With r²SCAN+U, we obtain for monoclinic Fe(SeO₃)F (P2₁/c) (temp. 600 K) a lattice thermal conductivity (a) of 2.3 W/(m K), a lattice thermal conductivity (b) of 2.0 W/(m K) and a lattice thermal conductivity (c) of 3.0 W/(m K).
With r²SCAN, we obtain for tetragonal Ti₂Pt₂GaSb (I4̄2d) (temp. 300 K) a lattice thermal conductivity of 16 W/(m K), an isotopically pure lattice thermal conductivity of 16 W/(m K), a lattice thermal conductivity in 100 nm grains of 6.7 W/(m K), a lattice thermal diffusivity of 7.6 mm²/s, an isochoric heat capacity of 2.07 MJ/(m³ K) and a heat capacity weighted anharmonic linewidth percent of frequency of 0.46.